First-principles data

Ti3Zn2N [P4132] by r2SCAN+rVV10 → net moment per formula unit 2.18 μB